[DFT-r2SCAN] (001) Sr₂RuO₅ surface [Pnma, No. 62], top layer Sr, then O: Δz of surface Sr (positive away from the slab center) = -0.22 Å